Computed values

- Ni12SnSb3 (P4/mmm): r²SCAN optical dielectric constant (real part, 633 nm) -11, dielectric loss factor ε″ at 633 nm wavelength 19